Simulation summary

* amorphous Si<sub>0.95</sub>Al<sub>0.05</sub>O<sub>0.91</sub>N<sub>0.71</sub>: r2SCAN+rVV10 (remark: a learned potential made the glass) c<sub>v</sub> (harmonic, 500 K) 0.965 kJ/(kg K), c<sub>v</sub> (harmonic, 600 K) 1.03 kJ/(kg K)
* amorphous Si19In14As7Se60: r2SCAN+rVV10 (remark: a learned potential made the glass) c<sub>v</sub> (harmonic, 100 K) 0.213 kJ/(kg K), c<sub>v</sub> (harmonic, 150 K) 0.258 kJ/(kg K), c<sub>v</sub> (harmonic, 200 K) 0.284 kJ/(kg K), c<sub>v</sub> (harmonic, 250 K) 0.300 kJ/(kg K), c<sub>v</sub> (harmonic, 300 K) 0.309 kJ/(kg K), c<sub>v</sub> (harmonic, 400 K) 0.321 kJ/(kg K)
* amorphous Si<sub>0.4</sub>N<sub>0.35</sub>H<sub>0.25</sub> (2.564 g/cc): r2SCAN+rVV10 (remark: a learned potential made the glass) c<sub>v</sub> (harmonic, 500 K) 1.08 kJ/(kg K), c<sub>v</sub> (harmonic, 600 K) 1.17 kJ/(kg K)
* amorphous Si<sub>0.58</sub>B<sub>0.42</sub>O<sub>0.97</sub>N<sub>0.55</sub>: r2SCAN+rVV10 (remark: a learned potential made the glass) c<sub>v</sub> (harmonic, 100 K) 0.243 kJ/(kg K), c<sub>v</sub> (harmonic, 150 K) 0.398 kJ/(kg K), c<sub>v</sub> (harmonic, 200 K) 0.537 kJ/(kg K), c<sub>v</sub> (harmonic, 250 K) 0.661 kJ/(kg K), c<sub>v</sub> (harmonic, 300 K) 0.768 kJ/(kg K), c<sub>v</sub> (harmonic, 400 K) 0.937 kJ/(kg K)
* amorphous Ni<sub>61</sub>Si<sub>33</sub>Ta<sub>6</sub>: DFT-r2SCAN (remark: a learned potential made the glass; some cells are partly ordered) c<sub>v</sub> (harmonic, 100 K) 0.214 kJ/(kg K), c<sub>v</sub> (harmonic, 150 K) 0.300 kJ/(kg K), c<sub>v</sub> (harmonic, 200 K) 0.349 kJ/(kg K), c<sub>v</sub> (harmonic, 250 K) 0.379 kJ/(kg K), c<sub>v</sub> (harmonic, 300 K) 0.397 kJ/(kg K), c<sub>v</sub> (harmonic, 400 K) 0.417 kJ/(kg K)